First-principles data

| compound | space group | system | theory | result |
|---|---|---|---|---|
| MnBr2 | P-3m1 | - | r2SCAN+U+rVV10 | mean phonon frequency (Mn) 143 cm-1; mean phonon frequency (Br) 111 cm-1 |
| Al2Se2S | Imm2 | holes | HSE06+SOC | highest power factor over relaxation time (300 K) 11 ×10¹⁰ W/(m K² s); highest power factor over relaxation time (600 K) 24 ×10¹⁰ W/(m K² s); highest power factor over relaxation time (900 K) 32 ×10¹⁰ W/(m K² s) |
| Sc2Zn16Ga | R3m | - | r²SCAN | mean Bader charge (Sc) 1.52 e; mean Bader charge (Zn) -0.17 e; mean Bader charge (Ga) -0.31 e |
| hexagonal BN(0001)/ZnSe(110) stack | - | - | r2SCAN+rVV10 with HSE06 band edges | valence offset (film less substrate) -0.870 eV; conduction offset (film less substrate) 2.31 eV |
| orthorhombic Rb2NaSrCl5 | Cmc21, No. 36 | - | r2SCAN+rVV10 shifted to the HSE06 gap | refractive index at 589 nm (along a) 1.62; refractive index at 589 nm (along b) 1.62; refractive index at 589 nm (along c) 1.61 |
| tetragonal La2Sb | P4/nmm, No. 129 | - | HSE12 | density of states within about 0.4 eV of the Fermi level 0.719 states/eV per atom |
| tetragonal Rb2CdCrCl6 | I4/mmm, No. 139 | - | HSE06 | sizes of the largest moments within atomic spheres (Cr) 3.44 μB |
| U3Ni4Si4 | Immm | - | r²SCAN | magnetic moment 0.00 μB per atom |
| ordered Hf0.5Zr0.5O2 | Pc, No. 7 | Mg(Hf)-Ti(Hf) pair, compositionally ordered alloy | r²SCAN | transition level above valence band (0/-2) 0.32 eV; transition level above valence band (-2/-3) 3.69 eV; transition level above valence band (-3/-4) 4.51 eV |
| monoclinic BaTmFe4O7 | P21, No. 4 | - | r2SCAN+U | bulk over shear modulus 3.08; longitudinal sound speed 5.38 km/s; transverse sound speed 2.56 km/s; mean sound speed 2.88 km/s; Debye temperature 358 K; minimum lattice thermal conductivity 1.0 W/(m K) |
| trigonal LaTiTaO6 | P312, No. 149 | - | r²SCAN | magnetic moment 0.00 μB per atom |
| tetragonal CrMnNi14 | P4/mmm, No. 123 | - | r²SCAN | electrons per atom (filled shells, Cr 3d) 5.2; band centre from the Fermi level (filled shells, Cr 3d) -1.88 eV; electrons per atom (filled shells, Mn 3d) 5.7; band centre from the Fermi level (filled shells, Mn 3d) -2.60 eV; electrons per atom (filled shells, Ni 3d) 8.8; band centre from the Fermi level (filled shells, Ni 3d) -2.30 eV |